crystal & space group & theory & result \\
\hline
monoclinic ZrSn3O8 & P2 & r²SCAN & density ρ 6.61 g cm⁻³; E_coh per atom 5.49 eV/atom \\
orthorhombic La2Mg2BeSi3 & Amm2 & r²SCAN & density ρ 4.12 g cm⁻³; decomposition energy ΔE_d (compound minus competing phases) 4 meV per atom; E_coh per atom 4.20 eV/atom; Fermi-level density of states 0.31 per eV per atom \\
cubic Cs2NiPdF6 & Fm-3m & PBE & density ρ 5.58 g cm⁻³; decomposition energy ΔE_d (compound minus competing phases) 81 meV per atom; E_coh per atom 3.66 eV/atom \\
hexagonal Zr3Ti2Pt3 & P63/mcm & r²SCAN & density ρ 10.78 g cm⁻³; decomposition energy ΔE_d (compound minus competing phases) -22 meV per atom; E_coh per atom 6.40 eV/atom; Fermi-level density of states 0.85 per eV per atom \\